We ran r2SCAN+rVV10 on triclinic C17H13AgClN3O4S in #2 and found that its bulk over shear modulus is 2.52, its longitudinal sound speed is 4.17 km/s, its transverse sound speed is 2.13 km/s, its mean sound speed is 2.38 km/s, its Debye temperature is 329 K and its minimum lattice thermal conductivity is 1.0 W/(m K).

When TiPt12Zn3 in P4/mmm is calculated with r2SCAN, the interband ε2 (0.5 eV) is 52, the interband ε2 (0.75 eV) is 55, the interband ε2 (1 eV) is 39, the interband ε2 (1.25 eV) is 36, the interband ε2 (1.5 eV) is 33 and the interband ε2 (2 eV) is 38.

We ran r2SCAN+rVV10 on rhombohedral Ta3N2 in #166 and found that its net moment is 0.00 μB/atom.

When amorphous SiTiOx (Si:Ti = 84:16) is calculated with r2SCAN+rVV10 (remark: a learned potential made the glass), the density is 2.38 g/cm³.

We ran HSE06 on monoclinic Cd2Si2SbAs3 in #5 and found that its computed least direct gap is 1.09 eV, its density is 5.12 g/cm³ and its energy above competing phases is 33 meV/atom.

We ran HSE06 on orthorhombic Ba2Si5N8 in #31 and found that its computed band gap is 4.13 eV. In the lab, Ba2Si5N8 (Pmn21) shows an optical gap of 4.0 eV (approximate, reflection spectra).

When monoclinic C6H13Cl2Fe2NO11 in #9 is calculated with r2SCAN+U+rVV10, the Curie temperature is 89 K, the mean field temperature is 247 K, the Curie Weiss temperature is -252 K and the magnon bandwidth is 24 meV.

When a Br substitutional on Se (Br_Se) in tetragonal Pd8Zn2Se in #123 (site fraction 1/4) is calculated with PBEsol, the substitution energy is 1.52 eV.

We ran r2SCAN on orthorhombic CoSnAs in #31 and found that its net moment is 0.00 μB/atom.

We ran r2SCAN+rVV10 on a (001)-oriented triclinic C7H8CuIN2O surface in #2 (top layer H, then H (out of CH), a half-occupied layer of C, C (out of CH), 2 H, C and H, from the bulk band edges) and found that its surface ionization energy is 3.84 eV.

We ran r2SCAN+rVV10 on SrCaS2 in P4/nmm and found that its hole mass (in the ab plane) is 0.87 m_e and its hole mass (along c) is 1.1 m_e.

We ran r2SCAN+rVV10 on Pnma Ca2SiO4(010)/Pna21 MgGeN2(010), lattice match 2 and found that its work of separation is 1.35 J/m², its shortest distance across is 1.88 Å and its interface dipole is -0.232 eV.